{"compound": "CdAgZn2", "space_group": "No. 225", "method": "PBEsol", "volume of the unit cell [Å³]": 256.2, "number of atoms in the cell": 16, "volume per atom [Å³]": 16.01}
{"compound": "CaAuAs", "space_group": "P4/nmm", "method": "PET-OMAD-S (machine-learned potential)", "volume of the unit cell [Å³]": 127.5, "number of atoms in the cell": 6}
{"compound": "ordered WS1.5Se0.5", "space_group": "No. 6", "method": "rVV10", "volume of the unit cell (6 atoms) [Å³]": 115.9}
{"compound": "Cu", "space_group": "Fm-3m", "method": "RPBE", "volume of the unit cell [Å³]": 50.09, "number of atoms in the cell": 4}
{"compound": "Fe3Si", "space_group": "No. 194", "method": "SevenNet-0 (machine-learned potential)", "volume of the unit cell (Z = 2) [Å³]": 89.02}
{"compound": "wurtzite CdSe", "space_group": "P63mc", "method": "AM05", "volume of the unit cell [Å³]": 113.8, "number of formula units Z": 2}
{"compound": "MgCuAl", "space_group": "No. 107", "method": "PBEsol", "volume of the unit cell [Å³]": 93.75, "number of formula units Z": 2}
{"compound": "L12 PaIr3", "method": "r2SCAN", "volume of the unit cell [Å³]": 67.08, "number of formula units Z": 1, "volume per atom [Å³]": 16.77}
{"compound": "BaMg2AgZn", "space_group": "No. 107", "method": "LDA", "volume of the unit cell (10 atoms) [Å³]": 242.8}
{"compound": "V4Si", "space_group": "No. 84", "method": "r2SCAN", "volume of the unit cell (Z = 8) [Å³]": 515.2, "volume per atom [Å³]": 12.88}
{"compound": "RbAg3Te2", "space_group": "No. 12", "method": "r2SCAN", "volume of the unit cell (24 atoms) [Å³]": 697.0}
{"compound": "TiC", "space_group": "No. 186", "method": "MACE-MPA-0 (machine-learned potential)", "volume of the unit cell (Z = 16) [Å³]": 363.3, "volume per atom [Å³]": 11.35}
{"compound": "FeScF6", "space_group": "No. 148", "method": "r2SCAN+U", "volume of the unit cell (hexagonal axes) [Å³]": 336.5, "number of atoms in the cell": 24}
{"compound": "RuGeSi", "space_group": "No. 189", "method": "vdW-DF3-opt1", "volume of the unit cell [Å³]": 132.2, "number of formula units Z": 3}
{"compound": "MgAl2ZrO6", "space_group": "No. 164", "method": "TM", "volume of the unit cell (Z = 1) [Å³]": 105.9, "volume per atom [Å³]": 10.59}
{"compound": "In3Ga2N5", "space_group": "Cm", "method": "GFN1-xTB (tight binding)", "volume of the unit cell [Å³]": 306.5, "number of formula units Z": 2}